Task: estimate the r²SCAN + SOC result for holes in Zn2(PO4)(OH) [P-1].
Answer: maximum PF/τ at 300 K 15 ×10¹⁰ W/(m K² s), maximum PF/τ at 600 K 21 ×10¹⁰ W/(m K² s) and maximum PF/τ at 900 K 23 ×10¹⁰ W/(m K² s)

Task: estimate the r²SCAN + SOC result for holes in the valence band of orthorhombic FeSi2 (remark: The undoped crystal's own electrons and holes change the coefficient by 10 μV/K or more up to 10¹⁹ per cm³ at 900 K, and the second set's often at heavier doping and lower temperature too. Those values hang on the gap, and on giving electrons and holes the same relaxation time. HSE06 gives these bands a gap of 1.60 eV).
Answer: maximum PF/τ at 300 K 10 ×10¹⁰ W/(m K² s), maximum PF/τ at 600 K 22 ×10¹⁰ W/(m K² s) and maximum PF/τ at 900 K 28 ×10¹⁰ W/(m K² s)

Task: estimate the HSE06 + SOC result for holes in Na2Pd(SeO4)2 [P-1] (remark: The holes are so heavy that they may hop rather than move in bands, which the calculation assumes).
Answer: maximum PF/τ at 300 K 3.7 ×10¹⁰ W/(m K² s), maximum PF/τ at 600 K 2.3 ×10¹⁰ W/(m K² s) and maximum PF/τ at 900 K 1.9 ×10¹⁰ W/(m K² s)

Task: estimate the r²SCAN + SOC result for holes in the valence band of AlGaO3 [R32].
Answer: maximum PF/τ at 300 K 25 ×10¹⁰ W/(m K² s), maximum PF/τ at 600 K 49 ×10¹⁰ W/(m K² s) and maximum PF/τ at 900 K 57 ×10¹⁰ W/(m K² s)

Task: estimate the HSE06 + SOC result for electrons in CsLiF2 [C2/c].
Answer: maximum PF/τ at 300 K 2.9 ×10¹⁰ W/(m K² s), maximum PF/τ at 600 K 8.0 ×10¹⁰ W/(m K² s) and maximum PF/τ at 900 K 15 ×10¹⁰ W/(m K² s)

Q: What does HSE06 + SOC give for holes in the valence band of Zn2GeSiP4 [I-4]?
A: The maximum PF/τ at 300 K is 17 ×10¹⁰ W/(m K² s), the maximum PF/τ at 600 K is 48 ×10¹⁰ W/(m K² s) and the maximum PF/τ at 900 K is 82 ×10¹⁰ W/(m K² s).

Task: estimate the r²SCAN + SOC result for electrons in WAl5 [P6322] (remark: The undoped crystal's own electrons and holes change the coefficient by 10 μV/K or more up to 10²¹ per cm³ at 300 K, up to 10²¹ at 600 K and up to 10²¹ at 900 K, and the second set's often at heavier doping and lower temperature too. Those values hang on the overlap, and on giving electrons and holes the same relaxation time. HSE06 gives these bands no gap).
Answer: maximum PF/τ at 600 K 0.28 ×10¹⁰ W/(m K² s) and maximum PF/τ at 900 K 0.74 ×10¹⁰ W/(m K² s)

Q: What does HSE06 hybrid DFT give for holes in the valence band of NdTeCl [P4/nmm]?
A: The maximum PF/τ at 300 K is 12 ×10¹⁰ W/(m K² s), the maximum PF/τ at 600 K is 25 ×10¹⁰ W/(m K² s) and the maximum PF/τ at 900 K is 36 ×10¹⁰ W/(m K² s).

Q: What does HSE06 + SOC give for n-type carriers in mazorite (Ba3P2O8)?
A: The maximum PF/τ at 300 K is 12 ×10¹⁰ W/(m K² s), the maximum PF/τ at 600 K is 31 ×10¹⁰ W/(m K² s) and the maximum PF/τ at 900 K is 49 ×10¹⁰ W/(m K² s).

Q: What does r²SCAN + SOC give for n-type carriers in ordered CaSe0.5S0.5 [R-3m]?
A: The maximum PF/τ at 300 K is 11 ×10¹⁰ W/(m K² s), the maximum PF/τ at 600 K is 30 ×10¹⁰ W/(m K² s) and the maximum PF/τ at 900 K is 54 ×10¹⁰ W/(m K² s).

Q: What does r²SCAN + SOC give for holes in the valence band of cuspidine-type Ga2La4O9 (remark: The holes are so heavy that they may hop rather than move in bands, which the calculation assumes)?
A: The maximum PF/τ at 300 K is 3.2 ×10¹⁰ W/(m K² s), the maximum PF/τ at 600 K is 3.9 ×10¹⁰ W/(m K² s) and the maximum PF/τ at 900 K is 3.7 ×10¹⁰ W/(m K² s).

Task: estimate the r²SCAN + SOC result for holes in La2Hf2O5S2 [I4/mmm].
Answer: maximum PF/τ at 300 K 6.0 ×10¹⁰ W/(m K² s), maximum PF/τ at 600 K 21 ×10¹⁰ W/(m K² s) and maximum PF/τ at 900 K 42 ×10¹⁰ W/(m K² s)

Q: What does r²SCAN + SOC give for holes in the valence band of GaCuSeS [I2_12_12_1] (remark: The undoped crystal's own electrons and holes change the coefficient by 10 μV/K or more up to 10¹⁸ per cm³ at 900 K, and the second set's often at heavier doping and lower temperature too. Those values hang on the gap, and on giving electrons and holes the same relaxation time. r2SCAN usually makes a gap too narrow. HSE06 gives these bands a gap of 1.72 eV)?
A: The maximum PF/τ at 300 K is 14 ×10¹⁰ W/(m K² s), the maximum PF/τ at 600 K is 43 ×10¹⁰ W/(m K² s) and the maximum PF/τ at 900 K is 64 ×10¹⁰ W/(m K² s).

Task: estimate the HSE06 + SOC result for holes in Mg2CdZnSe4 [I-42m].
Answer: maximum PF/τ at 300 K 8.4 ×10¹⁰ W/(m K² s), maximum PF/τ at 600 K 27 ×10¹⁰ W/(m K² s) and maximum PF/τ at 900 K 48 ×10¹⁰ W/(m K² s)

Q: What does r²SCAN + SOC give for holes in Ba2SrCa3Te6 [C2/m]?
A: The maximum PF/τ at 300 K is 5.3 ×10¹⁰ W/(m K² s), the maximum PF/τ at 600 K is 14 ×10¹⁰ W/(m K² s) and the maximum PF/τ at 900 K is 24 ×10¹⁰ W/(m K² s).

Q: What does r²SCAN + SOC give for electrons in Ta3Ru5B2 [P4/mbm] (remark: The undoped crystal's own electrons and holes change the coefficient by 10 μV/K or more up to 10²¹ per cm³ at 300 K, up to 10²¹ at 600 K and up to 10²¹ at 900 K, and the second set's often at heavier doping and lower temperature too. Those values hang on the overlap, and on giving electrons and holes the same relaxation time. r2SCAN can close a real gap. HSE06 gives these bands no gap)?
A: The maximum PF/τ at 300 K is 0.11 ×10¹⁰ W/(m K² s), the maximum PF/τ at 600 K is 0.46 ×10¹⁰ W/(m K² s) and the maximum PF/τ at 900 K is 1.6 ×10¹⁰ W/(m K² s).

Task: estimate the r²SCAN + SOC result for holes in VFeRuAl [F-43m] (remark: The undoped crystal's own electrons and holes change the coefficient by 10 μV/K or more up to 10²⁰ per cm³ at 300 K, up to 10²¹ at 600 K and up to 10²¹ at 900 K, and the second set's often at heavier doping and lower temperature too. Those values, of which some even have their sign reversed, hang on the overlap, and on giving electrons and holes the same relaxation time. HSE06 gives these bands a gap of 0.71 eV).
Answer: maximum PF/τ at 300 K 5.4 ×10¹⁰ W/(m K² s), maximum PF/τ at 600 K 17 ×10¹⁰ W/(m K² s) and maximum PF/τ at 900 K 28 ×10¹⁰ W/(m K² s)

Task: estimate the r²SCAN + SOC result for n-type carriers in SnAgPr [P6_3mc] (remark: The undoped crystal's own electrons and holes change the coefficient by 10 μV/K or more up to 10²¹ per cm³ at 300 K, up to 10²¹ at 600 K and up to 10²¹ at 900 K, and the second set's often at heavier doping and lower temperature too. Those values hang on the overlap, and on giving electrons and holes the same relaxation time. r2SCAN can close a real gap. In the DFT code and without spin-orbit coupling, HSE06 gives these bands no gap).
Answer: maximum PF/τ at 300 K 4.3 ×10¹⁰ W/(m K² s), maximum PF/τ at 600 K 12 ×10¹⁰ W/(m K² s) and maximum PF/τ at 900 K 18 ×10¹⁰ W/(m K² s)

Task: estimate the r²SCAN + SOC result for electrons in HoAuGe [P63mc] (remark: The undoped crystal's own electrons and holes change the coefficient by 10 μV/K or more up to 10²¹ per cm³ at 300 K, up to 10²¹ at 600 K and up to 10²¹ at 900 K, and the second set's often at heavier doping and lower temperature too. Those values hang on the overlap, and on giving electrons and holes the same relaxation time. r2SCAN can close a real gap. In the DFT code and without spin-orbit coupling, HSE06 gives these bands no gap).
Answer: maximum PF/τ at 300 K 24 ×10¹⁰ W/(m K² s), maximum PF/τ at 600 K 40 ×10¹⁰ W/(m K² s) and maximum PF/τ at 900 K 40 ×10¹⁰ W/(m K² s)

Task: estimate the HSE06 + SOC result for n-type carriers in AlGaCu2Te4 [I-4].
Answer: peak relaxation-time-normalized power factor at 300 K with S at least 100 μV K⁻¹ in absolute value 6.2 ×10¹⁰ W/(m K² s)

Q: What does r²SCAN + SOC give for holes in Mg3[BPO4(OH)3]2·6H2O [P-1] (remark: The holes are so heavy that they may hop rather than move in bands, which the calculation assumes)?
A: The maximum PF/τ at 300 K is 3.8 ×10¹⁰ W/(m K² s), the maximum PF/τ at 600 K is 3.7 ×10¹⁰ W/(m K² s) and the maximum PF/τ at 900 K is 3.8 ×10¹⁰ W/(m K² s).

Q: What does r²SCAN + SOC give for n-type carriers in ZrHfSr2O6 [Fm-3m]?
A: The peak relaxation-time-normalized power factor at 300 K with S at least 100 μV K⁻¹ in absolute value is 8.9 ×10¹⁰ W/(m K² s) and the peak relaxation-time-normalized power factor at 600 K with S at least 100 μV K⁻¹ in absolute value is 34 ×10¹⁰ W/(m K² s).

Task: estimate the r²SCAN + SOC result for n-type carriers in SnZr3O8 [P-43m].
Answer: maximum PF/τ at 300 K 17 ×10¹⁰ W/(m K² s), maximum PF/τ at 600 K 38 ×10¹⁰ W/(m K² s) and maximum PF/τ at 900 K 40 ×10¹⁰ W/(m K² s)

Task: estimate the HSE06 + SOC result for holes in Ag2ZnSiS4 [Pc].
Answer: peak relaxation-time-normalized power factor at 300 K with S at least 100 μV K⁻¹ in absolute value 8.7 ×10¹⁰ W/(m K² s)